Computed values

## BaEuO2 in R-3m
DFT (r2SCAN) results
remark: the magnetic order is undecided
total spin moment: 0.00 μB per formula unit

## tetragonal Ga<sub>4</sub>Al in I4/m, no. 87
DFT (r2SCAN) results
total spin moment: 0.00 μB per formula unit

## cubic Co<sub>3</sub>PdN in Pm-3m, no. 221
DFT (PBE) results
total spin moment: 5.16 μB per formula unit

## Ag3Ga in P63/mmc
DFT (r2SCAN) results
total spin moment: 0.00 μB per formula unit

## tetragonal NiPd<sub>12</sub>Zn<sub>3</sub> in P4/mmm, no. 123
DFT (r2SCAN) results
total spin moment: 2.29 μB per formula unit

## normal spinel Mg2SnO4 in Fd-3m
DFT (r2SCAN) results
total spin moment: 0.00 μB per formula unit

## orthorhombic SnWO<sub>4</sub>
r2SCAN+rVV10 results
total spin moment: 0.00 μB per formula unit

## hexagonal CoMoN<sub>2</sub> in P6<sub>3</sub>mc, no. 186
AM05 results
remark: another spin order may be lower
total spin moment: 0.80 μB per formula unit

## Pr2HgO2 in I4/mmm
DFT (r2SCAN) results
remark: 4f moments left out
total spin moment: 0.00 μB per formula unit

## hexagonal GeO<sub>2</sub> in P-62c, no. 190
hybrid DFT (HSE06) results
total spin moment: 0.00 μB per formula unit

## rhombohedral EuTh<sub>2</sub>B<sub>6</sub>C<sub>3</sub> in R-3m, no. 166
DFT (r2SCAN) results
remark: the magnetic order is undecided
total spin moment: 0.00 μB per formula unit

## tetragonal Rb<sub>2</sub>CaCdF<sub>6</sub> in I4/m, no. 87
DFT (r2SCAN) results
total spin moment: 0.00 μB per formula unit

## SrNi4As2 in R-3m
DFT (PBEsol) results
total spin moment: 0.00 μB per formula unit

## orthorhombic Cs<sub>2</sub>Pd<sub>3</sub>Se<sub>4</sub> in Fmmm, no. 69
HSEsol results
total spin moment: 0.00 μB per formula unit

## Ca2NiIrO6 in P21/c
r2SCAN+U results
total spin moment: 0.00 μB per formula unit

## orthorhombic SiAs<sub>2</sub> in Pnnm, no. 58
r2SCAN+rVV10 results
total spin moment: 0.00 μB per formula unit

## Mg16ZnAl12 in I-43m
DFT (r2SCAN) results
total spin moment: 0.00 μB per formula unit

## tetragonal WMnAs in P4/nmm, no. 129
revTPSS results
remark: not the ground state
total spin moment: 3.23 μB per formula unit

## triclinic Ru<sub>4</sub>Os<sub>5</sub>Ga<sub>3</sub>Al<sub>3</sub>Si<sub>9</sub> in P-1, no. 2
DFT (PBEsol) results
total spin moment: 0.00 μB per formula unit

## Rb3B3C12N3H2 in P321
DFT (r2SCAN) results
total spin moment: 0.00 μB per formula unit

## monoclinic Gd<sub>3</sub>Ti<sub>4</sub>SbO<sub>14</sub> in P2<sub>1</sub>, no. 4
r2SCAN+U results
remark: the magnetic order is undecided
total spin moment: 0.00 μB per formula unit

## monoclinic Cs<sub>2</sub>Pu<sub>3</sub>O<sub>6</sub> in C2/m, no. 12
DFT (r2SCAN) results
total spin moment: 14.00 μB per formula unit

## monoclinic LiMn<sub>2</sub>(PO<sub>4</sub>)<sub>2</sub> in C2, no. 5
r2SCAN+U results
total spin moment: 9.00 μB per formula unit

## tetragonal NaCuS<sub>2</sub> in P4/nmm, no. 129
DFT (r2SCAN) results
total spin moment: 0.00 μB per formula unit

## In2Ni2Te in P-6m2
DFT (LDA) results
total spin moment: 0.24 μB per formula unit

## trigonal CsBi<sub>6</sub>NiGe<sub>4</sub>Te<sub>18</sub> in P-3m1, no. 164
r2SCAN+rVV10 results
total spin moment: 0.00 μB per formula unit

## Y3Ga3Al2O12 in Ia-3d
DFT (r2SCAN) results
total spin moment: 0.00 μB per formula unit

## monoclinic NpO<sub>3</sub>F in Cm, no. 8
r2SCAN+rVV10 results
total spin moment: 0.00 μB per formula unit

## orthorhombic Ca<sub>15</sub>OsO<sub>16</sub> in Cmmm, no. 65
DFT (r2SCAN) results
total spin moment: 0.00 μB per formula unit

## tetragonal Ba<sub>2</sub>SnMnO<sub>6</sub> in P4/mmm, no. 123
BLYP results
remark: not the ground state
total spin moment: 3.00 μB per formula unit

## tetragonal CuZn<sub>2</sub>O<sub>3</sub> in I4/mmm, no. 139
r2SCAN+D3(BJ) results
remark: another spin order may be lower
total spin moment: 1.00 μB per formula unit

## tetragonal W<sub>3</sub>OsAl<sub>2</sub>Si<sub>6</sub> in P4/mmm, no. 123
DFT (r2SCAN) results
total spin moment: 0.00 μB per formula unit